First-principles data

With r2SCAN meta-GGA, we obtain for ZnSr3Ge3 (C2/m, #12) a volume of 26.2 Å³/atom.
Calculations on CrIn3F6 (R-3, #148) with r²SCAN+U yield an electron DOS effective mass of 0.79 m_e, a 300 K effective density of conduction-band states NC of 1.8e+19 per cm³, an energy offset of the next same-spin conduction band of 0.00 eV, an energy offset to the CBM of the other spin channel of 0.49 eV, an effective mass of a hole (m*h) of 0.79 m_e and a valence band DOS mass of 2.3 m_e.
With HSE06 hybrid DFT, we obtain for Ge2SiN4 (I-42d, #122) (uniaxial strain ε = +1% along [001]) a mean strain normal to the load axis of -0.355 %.
Calculations on CuCaTeF (P4/nmm, #129) with r2SCAN meta-GGA yield a gravimetric heat capacity at constant volume (298 K) of 0.377 J/g·K.
Calculations on MgPb2Cs3Br9 (P-3m1, #164) with r2SCAN meta-GGA yield a r2SCAN gap without SOC of 3.18 eV.
With r²SCAN+U shifted to the HSE06 gap, we obtain for MnTmO3 (Pnma, #62) a long-wavelength refractive index of 2.22, an electronic part of the relative permittivity (εel) of 4.93, a refractive index at a wavelength of 589 nm of 2.37, an optical anisotropy Δn in the long-wavelength limit of 0.144, a birefringence at 589 nm of 0.233 and an E_onset (direct absorption, α = 1/μm) of 2.72 eV.
Calculations on Sn2Au3Co3 (Pm, #6) with GGA-PBEsol yield a volume of 15.6 Å³/atom.
With OFR2, we obtain for ordered Ti0.5Zr0.5B (Amm2, #38) a density of states within about 0.2 eV of the Fermi energy of 0.652 states/eV per atom and an average Fermi velocity of 3.308 10⁵ m/s.
Calculations on Hf on the Zr site (Hf_Zr) in Ga4V2Zr (I4/mmm, #139) (substitution level 1/4) with r2SCAN meta-GGA yield a unit-cell parameter a of 6.426 Å, a cell length c of 5.156 Å, an average distance from the impurity site to the 4 nearest atoms of 2.747 Å and a relative change in mean atomic volume of -0.265 %.
With r²SCAN+rVV10, we obtain for C14H14N4O6 (P-1, #2) a number of electrons in occupied 2p states per C atom of 2.4, a band center ε_2p − E_VBM of occupied C states of -5.65 eV, a number of electrons in occupied 1s states per H atom of 0.6, a band center ε_1s − E_VBM of occupied H states of -7.03 eV, a number of electrons in occupied 2p states per O atom of 4.7 and a band center ε_2p − E_VBM of occupied O states of -3.02 eV.
Calculations on BiHgF5 (C2/c) with r2SCAN meta-GGA yield an EFG Vzz (Bi) of -12.9 ×10²¹ V/m², a Bi quadrupolar coupling magnitude of 131 MHz and a highest ν_NQR(Bi) of 21.7 MHz.
With HSE06 hybrid DFT, we obtain for F on O's site in YBO2Se (Cmc21) (site 4a at 0 0.12 0.52) a (0/+1) CTL above the VBM of 2.80 eV, a (0/+1) CTL below the CBM of 0.48 eV, a (-1/0) CTL above the VBM of 2.94 eV and a (-1/0) CTL below the CBM of 0.34 eV.
With r2SCAN meta-GGA, we obtain for Rh2RuY4 (I4/mmm, #139) a volume of 22.5 Å³/atom.
With GGA-PBEsol, we obtain for LaMn2Sn2N (Cmmm) a volume of 17.5 Å³/atom.
Calculations on an ordered CoGa0.8Al0.2(101) slab (P4/mmm, #123) (film 11.1 angstroms in thickness) with GGA-PBEsol (remark: doubtful) yield a total magnetic moment per atom of 0.17 μ_B/atom.
Calculations on a tetragonal Ba2SnO4(001)/tetragonal BaMoO4(001) junction with r²SCAN+rVV10 yield a work of separation of 0.613 J m⁻², a shortest distance across the interface of 2.74 Å and an interface dipole (ID) of -1.28 eV.
With rigid-ion Morse (force field), we obtain for ZrAl2BaO6 (P4/mmm, #123) (remark: without LO-TO splitting) a top zone-centre optical mode of 883 cm-1.
With HSE06 hybrid DFT, we obtain for KEu2I5 (P21/c) a calculated band gap of 3.46 eV.
Calculations on RuHg3F6 (P-31m, #162) with r2SCAN meta-GGA yield a mean atoms-in-molecules (AIM) basin volume for Hg of 22.8 Å3, a mean atoms-in-molecules (AIM) basin volume for Ru of 9.4 Å3 and a mean atoms-in-molecules (AIM) basin volume for F of 14.4 Å3.
Calculations on Bi4In5Mg2 (P2/m, #10) with r²SCAN+rVV10 yield an occupied Bi 6p band centre relative to EF of -2.71 eV.
With r2SCAN meta-GGA, we obtain for TiTaPt6 (P4/mmm) a density of states at the Fermi energy of 0.75 per eV per atom.
Calculations on Bi2S2Se (Pnnm, #58) with mBEEF yield a hole eff. mass (directional harmonic avg.) of 0.224 m_e.
With r²SCAN, against HSE06's band edges, we obtain for interstitial Al (Al_i) in Al2ZnGeN4 (I-42m, #121) an energy separation between the deepest defect level and the nearest band edge of 1.42 eV.
Calculations on Sm3BO3S3 (P-1, #2) with r2SCAN meta-GGA yield a Sm root mean square displacement (1D RMSD) at 298 K of 0.076 Å, a B root mean square displacement (1D RMSD) at 298 K of 0.079 Å, an O root mean square displacement (1D RMSD) at 298 K of 0.094 Å and a S root mean square displacement (1D RMSD) at 298 K of 0.082 Å.
Calculations on Ca11(CN2)2N6 (P42/mnm) with r2SCAN meta-GGA yield a shear elastic modulus of 31.6 GPa, an E-modulus of 83.3 GPa, a Poisson coefficient of 0.32, a calculated density of 2.68 g/cm^3, a bulk modulus (K) of 75.4 GPa and an elastic anisotropy index Aᵁ of 0.78.
Calculations on MnRh2Sb (I4/mmm) with GGA-PBEsol yield a longitudinal sound speed in the polycrystalline material of 5.298 km/s, a shear sound speed (polycrystalline) of 2.674 km/s and an elastic-constant Debye temperature TD of 363.0 K.
With rev-vdW-DF2, we obtain for SnPSe (Pnna, #52) (-1% isotropic strain within the (001) plane) a me* of 0.47 m_e.
Calculations on PdGeS (Pca21, #29) (absolute temperature 600 K) with r2SCAN meta-GGA yield a lattice thermal conductivity along the a axis of 8.5 W m⁻¹ K⁻¹, a b-axis lattice thermal conductivity of 7.0 W m⁻¹ K⁻¹ and a κL along c of 9.3 W m⁻¹ K⁻¹.
Calculations on Cr3Ti3Ge2Si (P-62m, #189) (double counting: fixed, bands: pbesol, kelvin: 600) with PBEsol+DMFT at 600 K with a fixed double counting yield a proportion of states on the magnetic ions at the poorer edge of the DMFT band gap, defined as 0 if the gap is absent or set by a broad band of 0.00 %.
With r²SCAN+rVV10, we obtain for an orthorhombic YF3(010)/cubic SiC2N4(100) junction a work of separation of 0.78 J m⁻², a shortest distance across the interface of 1.65 Å and an interface dipole (ID) of -1.72 eV.
Calculations on ZnAgSr3 (P21/m, #11) with anisotropic Eliashberg theory in r²SCAN yield a superconducting transition temperature from anisotropic Eliashberg theory in r2SCAN, including any correction for spin-orbit coupling of 0.0 K.
With HSE06 hybrid DFT, we obtain for Nb2Mo3O14 (Imm2) a calculated band gap of 2.53 eV.